DFT results

crystal & symmetry & theory & result \\
\hline
rhombohedral Y3Pd2Al7 & R-3m & PET-MAD-S 1.6 (machine-learned potential) & lowest optical phonon frequency at Γ (imaginary shown as negative) 103.3 cm-1 \\
SbH3C2O4F6 & Cc & DFT-HSE06 & theoretical lowest direct bandgap 5.34 eV; theoretical band gap including spin-orbit coupling 5.27 eV; theoretical direct band gap with SOC 5.34 eV \\